First-principles data

Formula & Symmetry & Case & Method & Remark & Result \\
\hline
ScHf4N4 & I4/m & - & HSE06 & - & heat of formation -1.65 eV per atom \\
Na3B5O8S & P21/c, monoclinic & - & r2SCAN & - & electric field gradient (EFG) Vzz at sulfur nuclei 9.60 ×10²¹ V/m²; EFG asymmetry (S) 0.76; magnitude of CQ(S) 16.1 MHz; highest S NQR frequency 8.79 MHz \\
K3SiTe3 & C2/m, monoclinic & - & r2SCAN+rVV10 shifted to the HSE06 gap & - & long-wavelength refractive index 2.22; high-frequency dielectric constant 4.94; refractive index at 589 nm 2.40; Δn (long-wavelength limit) 0.123; birefringence Δn at 589 nm 0.150; Vd 8.3 \\
Ca5As4 & Cmce, orthorhombic & - & r2SCAN+SOC & The undoped crystal's own electrons and holes change the coefficient by 10 μV/K or more up to 10¹⁹ per cm³ at 600 K and up to 10²⁰ at 900 K, and the second set's often at heavier doping and lower temperature too. Those values, of which some even have their sign reversed, hang on the gap, and on giving electrons and holes the same relaxation time. r2SCAN usually makes a gap too narrow. HSE06 gives these bands a gap of 0.80 eV & intrinsic σ/τ along the a axis at 300 K 9e-05 ×10¹⁸ per Ω m s; intrinsic σ/τ along the a axis at 600 K 0.017 ×10¹⁸ per Ω m s; intrinsic σ/τ along the a axis at 900 K 0.097 ×10¹⁸ per Ω m s; undoped conductivity σ along lattice vector b divided by scattering time τ at 300 K 0.00066 ×10¹⁸ per Ω m s; undoped conductivity σ along lattice vector b divided by scattering time τ at 600 K 0.18 ×10¹⁸ per Ω m s; undoped conductivity σ along lattice vector b divided by scattering time τ at 900 K 1.3 ×10¹⁸ per Ω m s \\
melilite-type Sr2MgGe2O7 & - & - & r2SCAN & - & temperature coefficient of the conduction band edge at 300 K (fixed lattice) -0.46 meV/K; zero-point renormalization of the conduction band minimum at fixed lattice parameters -196 meV; CB edge energy shift ΔEc at 300 K excluding lattice expansion -276 meV \\
Mn3Ni & P63/mmc & - & r2SCAN+SOC & - & orbital moment μL of Ni for b-axis magnetisation 0.015 μ_B; orbital moment per Ni atom (M ∥ c) 0.020 μ_B \\
SnB4O7 & Pmn21 & Cl on O's site, site 2a at 0 0.77 0.34 & r2SCAN with HSE06 band edges & further charges may be stable & (+/0) CTL above the VBM 4.19 eV; (+/0) CTL below the CBM 0.60 eV \\
Ba3Fe2TcO9 & P-3m1, trigonal & - & r2SCAN+U & - & heat of formation -2.40 eV per atom \\